Simulation summary

Task: estimate the HSE06 + spin-orbit coupling result for p-type carriers in BaMgSiS4 (space group P2_1/m).
Answer: peak τ-scaled power factor σS²/τ at 300 K 13 ×10¹⁰ W/(m K² s), peak τ-scaled power factor σS²/τ at 600 K 23 ×10¹⁰ W/(m K² s) and peak τ-scaled power factor σS²/τ at 900 K 29 ×10¹⁰ W/(m K² s)

Q: What does r2SCAN + spin-orbit coupling give for NaMn2CrF8 (space group Cmmm)?
A: The magnetization due to electron spin is 0.99 T.

Q: What does r2SCAN+U+rVV10 give for RbInVBr6 (space group P-31c)?
A: The 4p orbital population per Rb atom (occupied states) is 6.0, the barycentre of the filled part of the Rb 4p band referenced to the valence band edge Ev is -10.52 eV, the 5s orbital population per In atom (occupied states) is 0.9, the barycentre of the filled part of the In 5s band referenced to the valence band edge Ev is -6.79 eV, the 5p orbital population per In atom (occupied states) is 1.5 and the 3d orbital population per V atom (occupied states) is 3.6.

Task: estimate the r2SCAN+U result for K3UI2Br6 (space group C2/m).
Answer: hull distance 96 meV atom⁻¹ and D_calc 3.60 g/cm^3

Q: What does DFT-HSE06 give for Pt3Co3Al2 (space group Pmmm)?
A: The average DOS within approximately ±0.2 eV of the Fermi level is 0.256 states/eV per atom, the spin polarization near EF is -26.29 % and the largest local spin magnetic moment μ_spin is 1.994 μB.

Q: What does r2SCAN+rVV10 with HSE06 band edges give for ML GeSe/Pd (100) (remark: the sheet didn't stay whole; this method failed a lab check: a barrier's change between two contacts, against spectra)?
A: The electron Schottky barrier is 0.819 eV and the hole Schottky barrier is 1.05 eV.

Task: estimate the r2SCAN and r2SCAN+rVV10 result for ordered Cd0.8Zn0.2Se (space group R3m) (remark: signs depend on the cell's orientation).
Answer: Pockels coefficient r33 -4.62 pm/V, Pockels coefficient r22 2.86 pm/V, Pockels coefficient r51 1.87 pm/V and Pockels coefficient r13 1.69 pm/V

Q: What does DFT-r2SCAN give for a Sb dopant on a Si site (Sb(Si)) in a-Si4N2O5 (average over sites) (remark: the same calculation in HSE06 failed its lab check in oxides; a learned potential made the glass)?
A: The E(+1/0) - E_VBM is 0.69 eV, the E(0/-1) - E_VBM is 1.28 eV and the E(+1/-1) - E_VBM is 0.99 eV.

Q: What does DFT-HSE06 give for a (100) slab of Al(OH)2Br·2H2O (space group C2/c) (terminated by half a plane of H, with half a plane of H and O beneath, from the bulk band edges)?
A: The surface electron affinity χ is 0.8 eV.

Task: estimate the rev-vdW-DF2 result for Bi4PoTe4Se (space group P2/m).
Answer: D_calc 7.93 g/cm^3 and formation energy with respect to competing phases 20 meV atom⁻¹

Q: What does DFT-r2SCAN give for LuNi2B2C (space group I4/mmm)?
A: The Lu-site Vzz is 16.5 ×10²¹ V/m², the ηQ(Lu) is 0.00, the magnitude of CQ(Lu) is 1391 MHz, the highest nuclear quadrupole resonance frequency of lutetium is 298 MHz, the Ni-site Vzz is 2.32 ×10²¹ V/m² and the ηQ(Ni) is 0.00.

Q: What does r2SCAN and r2SCAN+rVV10 give for InAlS3 (space group Cmc2_1) (remark: signs depend on the cell's orientation)?
A: The r33^ion is -1.39 pm/V, the r23^ion is 0.65 pm/V, the r51^ion is 0.24 pm/V, the r13^ion is -0.59 pm/V and the r42^ion is 0.14 pm/V.

Task: estimate the r2SCAN + spin-orbit coupling result for p-type carriers in TiNbSbO6 (space group P-1).
Answer: peak τ-scaled power factor σS²/τ at 300 K 9.2 ×10¹⁰ W/(m K² s), peak τ-scaled power factor σS²/τ at 600 K 17 ×10¹⁰ W/(m K² s) and peak τ-scaled power factor σS²/τ at 900 K 21 ×10¹⁰ W/(m K² s)

Task: estimate the r2SCAN with HSE06's shift result for amorphous zinc gallium zirconium indium oxide (Ga/(Zn+Ga+Zr+In) = 0.25, Zr/(Zn+Ga+Zr+In) = 0.2, In/(Zn+Ga+Zr+In) = 0.06) (remark: a learned potential made the glass).
Answer: refractive index at 633 nm 2.005

Task: estimate the DFT-HSE06 result for SrSc2Te4 (space group Cmcm).
Answer: calculated Eg (direct) 1.30 eV, calculated Eg^SOC 0.47 eV and calculated minimum vertical band gap in the presence of SOC 1.05 eV

Task: estimate the DFT-r2SCAN result for the neutral O vacancy (V(O)) in walstromite (BaCa2Si3O9).
Answer: vacancy-induced change in total magnetic moment 0.00 μB

Task: estimate the DFT-HSE06 result for FrAlP2S7 (space group C2).
Answer: calculated E_gap 3.7 eV

Task: estimate the DFT-r2SCAN result for HgGa2SeS3 (space group P1).
Answer: 5d orbital population per Hg atom (occupied states) 9.9, barycentre of the filled part of the Hg 5d band referenced to the valence band edge Ev -6.08 eV, 4s orbital population per Ga atom (occupied states) 1.0, barycentre of the filled part of the Ga 4s band referenced to the valence band edge Ev -7.31 eV, 4p orbital population per Ga atom (occupied states) 1.7 and 4p orbital population per Se atom (occupied states) 4.5

Task: estimate the DFT-HSE06 result for C8H18N2NiP2S2 (space group P2_1/c).
Answer: calculated Eg (direct) 4.04 eV and calculated Eg^SOC 4.03 eV

Task: estimate the r2SCAN+rVV10 with HSE06 band edges result for Te on the Ga site (Te(Ga)) in Ga2TeSe2 (space group I4_1md) (in the growth environment that most promotes this defect) (remark: further charges may be stable; From another starting structure this defect rearranged the whole cell, so a lower form exists, its energies are upper limits, and its levels may be wrong).
Answer: formation energy at the VBM for charge state -3 6.43 eV

Q: What does r2SCAN+rVV10 give for Cs2OsO5 (space group Fmm2)?
A: The electron mass parallel to the c-axis is 3.4 m0, the conduction-band effective mass along a is 5.6 m0 and the me*[010] is 8.3 m0.

Task: estimate the DFT-r2SCAN result for TiV14W (space group Cmmm).
Answer: 3d orbital population per Ti atom (occupied states) 3.0, occupied Ti 3d band center relative to the Fermi level -1.51 eV, 3d orbital population per V atom (occupied states) 4.0, occupied V 3d band center relative to the Fermi level -1.36 eV, 5d orbital population per W atom (occupied states) 5.2 and occupied W 5d band center relative to the Fermi level -2.14 eV

Task: estimate the DFT-PBEsol result for rock-salt CdTe (space group Fm-3m) (biaxial ε∥ = +1.5%, (111) plane).
Answer: average DOS within approximately ±0.2 eV of the Fermi level 0.458 states/eV per atom, average electron speed at the Fermi level 5.891 10⁵ m/s, total energy per atom referenced to zero strain 2.386 meV atom⁻¹ and average in-plane stress (tensile positive) 1.056 GPa

Task: estimate the DFT-r2SCAN result for Cr2Pd6Pt (space group Fmmm).
Answer: mean Bader charge on chromium atoms 1.00 e, mean Bader charge on palladium atoms -0.24 e and mean Bader charge on platinum atoms -0.55 e

Q: What does DFT-r2SCAN give for Rh3PtGe2 (space group Pmc2_1)?
A: The ε′(633 nm) is -0.70 and the optical dielectric constant (imaginary part, 633 nm) is 22.

Q: What does r2SCAN+rVV10 give for Sr2UNpS6 (space group P2_1/c)?
A: The average Bader volume of Sr is 19.3 Å³, the average Bader volume of U is 19.3 Å³, the average Bader volume of Np is 19.0 Å³ and the average Bader volume of S is 30.8 Å³.

Task: estimate the r2SCAN+U result for Sr6Co3FeO12 (space group C2).
Answer: magnetization 0.53 T

Q: What does DFT-r2SCAN give for HfNiAu (space group Pnma)?
A: The volume per atom is 16 Å³ per atom.

Task: estimate the DFT-r2SCAN result for CaP4 (space group P2_1/c).
Answer: hole effective mass at 12° from the c* axis 0.50 m0, hole eff. mass (12° from a) 0.51 m0 and effective hole mass parallel to b 1.5 m0

Task: estimate the DFT-r2SCAN result for DyCuSn (space group P6_3/mmc) (remark: metallic, and in good metals electrons carry most of the heat).
Answer: bulk-to-shear modulus ratio 1.64, speed of longitudinal sound waves 4.11 km s⁻¹, transverse sound velocity 2.39 km s⁻¹, Debye sound velocity vD 2.65 km s⁻¹, Debye temperature θD 283 K and minimum lattice thermal conductivity 0.64 W/m-K

Q: What does DFT-r2SCAN give for MgAg6In2 (space group P4_2/mnm)?
A: The spectral width of the indefinite-permittivity range is 0.00 eV and the interband ε2 averaged over 800–2500 nm is 26.

Q: What does r2SCAN+rVV10 give for SrMg2Sb2 (0001) on As2Te3 (001)?
A: The work of separation is 0.47 J/m², the shortest distance across the interface is 2.69 angstrom and the interfacial dipole energy is -0.38 eV.